Computed values

1. beta-cadmium diphosphide (No. 96): r²SCAN powder d 0.00 pm/V, largest d with pump and harmonic polarised alike 0.00 pm/V
2. Ca2IrGa3 (P63/mmc): r²SCAN elastic constant (C11) 138 GPa, elastic constant (C12) 42.0 GPa, elastic constant (C13) 52.4 GPa, elastic constant (C33) 207 GPa, elastic constant (C44) 66.8 GPa
3. Zn(IO3)2·2H2O (P-1): r²SCAN+rVV10 energy above hull 0.0 meV/atom, cohesive energy 3.29 eV/atom, density 4.45 g/cm³, formation energy with spin-orbit coupling -0.836 eV/atom; vs measured: Zn(IO3)2(H2O)2 (phase not stated): density 4.223 g/cm³ (298 K)
4. silver indium telluride (No. 122): r²SCAN+rVV10 field gradient Vzz (Ag) 1.10 ×10²¹ V/m², field gradient's asymmetry (Ag) 0.00, field gradient Vzz (In) -0.069 ×10²¹ V/m², field gradient's asymmetry (In) 0.00, quadrupole coupling size (In) 1.28 MHz, highest NQR line (In) 0.213 MHz
5. Na2CdGeS4 (I-4): r²SCAN+rVV10 band centre from the valence band top (filled shells, S 3p) -1.62 eV
6. chalcopyrite zinc germanium phosphide (No. 122), Zn<sub>Ge</sub> center, growth conditions giving the lowest defect formation energy: r²SCAN with HSE06 band edges formation energy with Fermi level at valence band top (charge 0) 1.68 eV, formation energy with Fermi level at valence band top (charge -1) 1.81 eV, formation energy with Fermi level at valence band top (charge -2) 2.27 eV
7. Rb2Y2NpSe6 (C2/m): r²SCAN+rVV10 distance to the next valence band of its spin 0.03 eV
8. AgAuZn (No. 194): r²SCAN field gradient Vzz (Ag) -3.04 ×10²¹ V/m², field gradient's asymmetry (Ag) 0.00, field gradient Vzz (Zn) 3.38 ×10²¹ V/m², field gradient's asymmetry (Zn) 0.00, quadrupole coupling size (Zn) 9.97 MHz, highest NQR line (Zn) 2.99 MHz
9. AgZnGaTe3 (I-42d), temperature: 300, grain: 20: Boltzmann equation in the hybrid HSE06 mean lattice thermal conductivity at 300 K by the Boltzmann equation in HSE06 2.99 W/(m K), lattice thermal conductivity in its worst direction at 300 K by the Boltzmann equation in HSE06 2.55 W/(m K), ratio of the best direction's lattice thermal conductivity to the worst's at 300 K by the Boltzmann equation in HSE06 1.26, mean width of the phonons, as a share of their frequency, at 300 K by the Boltzmann equation in HSE06 1.88 %, mean lattice thermal conductivity in HSE06 at 300 K in grains of 20 nm 0.845 W/(m K)
10. P63/mmc Pm(0001) on Imma Ca3GeO(121): r²SCAN+rVV10 shortest distance across 2.48 Å, interface dipole 1.67 eV
11. Sr2EuRuO6 (P21/c), at 600 K: r²SCAN median free path (heat carriers) 11 nm, median speed (heat carriers) 2.7 km/s, median lifetime (heat carriers) 3.6 ps
12. Pt<sub>15</sub>IrSe<sub>16</sub> (No. 69): HSE calculated band gap 0.91 eV
13. NpHS (No. 187): r²SCAN electron density of states mass 0.35 m_e, effective density of conduction states at 300 K 5.3e+18 per cm³, distance to the next conduction band of its spin 0.62 eV, hole mass 0.96 m_e, hole density of states mass 1.9 m_e, effective density of valence states at 300 K 6.8e+19 per cm³
14. LaNi<sub>4</sub>Al<sub>8</sub> (No. 139): r²SCAN resistivity times mean free path along worst axis 19.2 ×10⁻¹⁶ Ω m²
15. TiIrSi (No. 62): r²SCAN bulk modulus 226 GPa
16. YSc<sub>5</sub>N<sub>6</sub> (No. 12): GW (G₀W₀@r²SCAN) calculated band gap 1.14 eV